First-principles data

Task: estimate the r2SCAN result for the yttrium ruthenium silicide YRuSi (Pnma, No. 62).
Answer: superconducting pairing gap 0.34 meV, spread in the pairing gap Δ 30 %, London magnetic penetration depth 83 nm, coherence length 110 nm, phonon-enhanced Sommerfeld coefficient 8.8 mJ/(K² mol of formula units) and N(E$_{F}$) for both spins 0.80 per eV per atom

Q: What does PBEsol give for the scandium indium aluminum nitride Sc$_{2}$InAlN$_{4}$ (R$\bar{3}$m, No. 166) (+2% strain applied along the [0001] axis)?
A: The mean ε$_{trans}$ is -0.351 %.

Task: estimate the r2SCAN+rVV10 result for the barium copper silver phosphide Ba$_{2}$CuAgP$_{2}$ (P$\bar{6}$m2, No. 187).
Answer: imaginary part of the interband dielectric function at 0.5 eV 0.02, imaginary part of the interband dielectric function at 0.75 eV 0.03, imaginary part of the interband dielectric function at 1 eV 0.45, imaginary part of the interband dielectric function at 1.25 eV 1.5, imaginary part of the interband dielectric function at 1.5 eV 3.1 and imaginary part of the interband dielectric function at 2 eV 13

Q: What does a thermal average over PBEsol's bands (fitted to HSE06's, with spin-orbit coupling) give for hexagonal delafossite CuScO$_{2}$?
A: The conductivity effective mass of holes from the HSE06 band structure is 3.377 m_e.

Task: estimate the Boltzmann equation in the hybrid HSE06 result for the bismuth vanadium oxide Bi$_{5}$V$_{3}$O$_{15}$ (P1, No. 1) (temperature: 400).
Answer: average lattice thermal conductivity at 400 K from the Boltzmann transport equation (HSE06) 0.93 W m-1 K-1, smallest eigenvalue of κ$_{lat}$ (HSE06, phonon BTE, T = 400 K) 0.77 W m-1 K-1, anisotropy factor κ$_{lat}$(max)/κ$_{lat}$(min) at T = 400 K from the BTE with the HSE06 hybrid functional 1.50, HSE06 mean relative line width of the phonon modes at 400 K from the Peierls-Boltzmann equation 7.00 % and fractional contribution of the wave-like channel to κ$_{ph}$ at T = 400 K (BTE, HSE06 force constants) 57.52 %

Task: estimate the r2SCAN result for the rubidium sodium osmium fluoride RbNaOsF$_{6}$ (P312, No. 149).
Answer: cohesion energy calculated with SO coupling 4.12 eV atom⁻¹

Task: estimate the r2SCAN+rVV10 and r2SCAN result for CaGa2Te4 (I422).
Answer: C11 40.8 GPa, C12 28.8 GPa, C13 16.8 GPa, C33 85.0 GPa, C44 21.0 GPa and C66 21.1 GPa

Q: What does r2SCAN+rVV10 give for Ba$_{3}$PN (P6$_{3}$/mmc, No. 194) (remark: has imaginary modes; without LO-TO splitting)?
A: The highest phonon wavenumber at q = 0 (without LO–TO splitting) is 481 1/cm.

Q: What does r2SCAN give for Pd$_{3}$AuBi intermetallic (P2$_{1}$/m, No. 11)?
A: The ρλ product along the least favorable axis is 16.8 ×10⁻¹⁶ Ω m².

Task: estimate the r2SCAN result for NbV intermetallic (Pm$\bar{3}$m, No. 221).
Answer: CIELAB lightness L* 80, a* -1, b* (CIELAB color) 0.00 and chroma (C*$_{ab}$) 1

Task: estimate the r2SCAN result for the chromium molybdenum silicide Cr$_{3}$Mo$_{3}$Si$_{2}$ (R$\bar{3}$, No. 148) (+2% strain applied along the [1$\bar{1}$00] axis).
Answer: calculated energy band gap 0.00 eV

Q: What does GAM give for Ta2CrRu (Fm-3m)?
A: The frequency of the lowest Γ-point optical mode (negative values denote imaginary frequencies) is 174.8 1/cm.